First-principles data

With r²SCAN, we obtain for strontium metaborate [P2₁/c, #14] (T/K = 300) a lattice thermal conductivity κL in the a direction of 5.9 W/(m·K), a κL along b of 7.3 W/(m·K) and a κ_lat (c axis) of 11 W/(m·K).
With HISS+SOC, we obtain for defect stannite zinc gallium selenide an average volume per atom of 24 Å³ per atom.
With r2SCAN + spin-orbit coupling, we obtain for Cu₆La₄MnS₁₀ [P-1, #2] a magnetic anisotropy energy density of 0.033 MJ/m³ and a magneto-crystalline anisotropy energy E_MCA of 0.083 meV per magnetic atom.
With r²SCAN, we obtain for CaY2Zn3 [P4/mmm] an average volume per atom of 23 Å³ per atom.
Calculations on AsBi₃Ga₄ [P-43m, #215] with TASK yield a density of states N(E) averaged over approximately EF ± 0.2 eV of 0.016 states/eV per atom.
Calculations on GeMn₆Si [Amm2, #38] with r²SCAN yield a magnetic moment of 0.6 μB per atom.
Calculations on Cs₂I₆KRh [Fm-3m, #225] with HSE06 yield a theoretical Eg of 1.9 eV.
With r²SCAN, we obtain for the (310) face of N₂Ti₅ [C2/c, #15] a surface energy of 2.5 J/m2.
With r2SCAN + spin-orbit coupling, we obtain for CoMn₂Te₄ [C2/m, #12] an orbital magnetic moment of cobalt with spins along [1 0 0.90] of 0.067 μB and an orbital magnetic moment of cobalt with spins along [0.03 0 1] of 0.058 μB.
With HSE06, corrected for spin-orbit coupling, we obtain for BiP₂S₇Tl₂ [C2/c, #15] a theoretical Eg of 2.4 eV.
With r²SCAN, we obtain for Ca₃O₆Rh [R-3, #148] (T/K = 600) a median free path of the heat carriers of 24 nm, a median phonon group velocity (heat-carrying modes) of 3.2 km s⁻¹ and a thermal-conductivity-weighted median phonon lifetime of 6.5 ps.
Calculations on Ga₂Ni₃Tm [P6/mmm, #191] with r²SCAN yield a real part of the dielectric constant at a wavelength of 633 nm of -7.9 and a dielectric loss factor ε″ at 633 nm wavelength of 22.
With r2SCAN+rVV10, we obtain for Na₂Rb₂SeTe [P4mm, #99] an in-plane (ab) hole effective mass of 1.1 m_e and an effective mass of holes in the c direction of 20 m_e.
With r2SCAN+U, we obtain for ClCsO₂₄Se₈V₄ [I4, #79] an energy above hull (E_hull) of 0.0 meV/atom and a volumetric mass density of 3.89 g/cm3.
Calculations on AlCu₂Hf₂InNi₂ [P-4m2, #115] with r²SCAN yield a N(EF) with SOC of 0.40 per eV per atom.
Calculations on Au₇Ba₂Pd [P-4m2, #115] with r²SCAN yield an average Bader charge of Ba of 1.41 e, an average Bader charge of Pd of -0.14 e and an average Bader charge of Au of -0.38 e.
With r²SCAN, we obtain for Al₄Co₃Cu [Pmmm, #47] (lattice parameters set to Rh₃CuAl₄ values) a density of states N(E) averaged over approximately EF ± 0.2 eV of 0.292 states/eV per atom, a spin polarisation near the Fermi level of 16.34 % and a maximum spin magnetic moment on a single atom of 1.100 μB.
Calculations on calcium tetraborate [P2₁/c, #14] with PBE yield an E_f of -2.6 eV/atom. Experimentally, it has a formation enthalpy of -798.8 kcal/mol (single crystal, 298 K).
With HSE06, we obtain for N₃WY [Pmc2₁, #26] a theoretical minimum direct band gap of 2.99 eV, a theoretical band gap including spin-orbit coupling of 2.32 eV and a theoretical direct band gap with SOC of 2.94 eV.
Calculations on a neutral Si-site vacancy in AlC₂SiV₄ [P-6m2, #187] with r²SCAN yield a vacancy-induced change in total magnetic moment of 0.00 μB.
Calculations on the P self-interstitial in Ga₂P₄Sr₃ [C2/c, #15] with r2SCAN with HSE06 band edges yield a zero-phonon transition energy for electron capture by the q = 0 defect of 1.03 eV, a lattice relaxation energy for electron capture by the 0 charge state of 0.43 eV, a mean energy of the phonons coupled to electron capture by a center of charge 0 of 31 meV, a classical barrier for nonradiative electron capture in the 0 charge state of 0.21 eV, an emission maximum assuming radiative electron capture by a center of charge 0 of 0.60 eV and an emission bandwidth at 300 K for electron capture by a center of charge 0 of 0.37 eV.
With r²SCAN, we obtain for KLaO₂ [R-3m, #166] a per-atom electron population of the occupied O(2p) states of 4.9 and an occupied O 2p band center relative to the valence band maximum of -0.83 eV.
Calculations on Au₂CaGe₂Sr [P-3m1, #164] with r²SCAN yield a magnetic moment of 0.2 μB per atom.
Calculations on non-crystalline silicon strontium oxynitride (Si₀.₉₄Sr₀.₀₆O₀.₉₉N₀.₆₃₃) with r2SCAN+rVV10 (remark: a learned potential made the glass) yield a gravimetric density of 2.765 g/cm3, an E-modulus of 124.624 GPa, an average cation CN of 4.180, a bond length (mean) of 1.783 Å and a formation energy of -2.151 eV/atom.
Calculations on PSnW₂ [P4mm, #99] with LDA yield an average volume per atom of 16 Å³ per atom.
With r2SCAN shifted to the HSE06 gap, we obtain for CoKRhSe₃ [P2₁/m, #11] a static refractive index n(0) of 2.93, an optical permittivity ε_opt of 8.57, a refractive index n (λ = 589 nm) of 3.32, a Δn (long-wavelength limit) of 0.638, a Δn(589 nm) of 0.954 and a direct-transition absorption onset at α = 1 × 10⁴ cm⁻¹ of 1.94 eV.
With r2SCAN+SOC, we obtain for Ti substituting for Ta (site 1 of 2) in AlMoN₂Ta₂ [P2₁/m, #11] (substitution level 1/8) (remark: doubtful: it includes the strain energy of another functional's geometry) an energy of substitution of -1.5 eV.
Calculations on AlO₄Os [P2₁/c, #14] with PBEsol yield an average distance from Al to its 6 nearest neighbors of 1.910 Å.
Calculations on a F-site vacancy in Ba₂F₆OTi [Cc, #9] (Wyckoff position 4a (0.32, 0.46, 0.05)) with r2SCAN with HSE06 band edges (remark: further charges may be stable; Its formation energy is below zero at every Fermi level, so either the crystal takes up this defect in bulk, or a competing phase that would limit it isn't listed) yield a (+1/0) thermodynamic transition level above the valence band edge of 4.20 eV and a (+1/0) thermodynamic transition level below the conduction band edge of 1.66 eV.
With r²SCAN, we obtain for Ni₇Pd₅Sc₂Ti₂ [I-42m, #121] ((001) biaxial strain, ε = +1.5%) an average volume per atom of 14 Å³ per atom.
Calculations on YFe4Ge2 [P42/mnm] with r²SCAN yield a per-atom electron population of the occupied Ge(4p) states of 3.3 and a centroid of the occupied Ge 4p PDOS (EF = 0) of -3.50 eV.
With r²SCAN, we obtain for Ba₈Mn₃N₈ [C2/m, #12] a Fermi-level DOS projected onto Ba 5d orbitals (per eV per Ba atom) of 0.25, a Fermi-level DOS projected onto Mn 3d orbitals (per eV per Mn atom) of 0.85 and a Fermi-level DOS projected onto N 2p orbitals (per eV per N atom) of 0.30.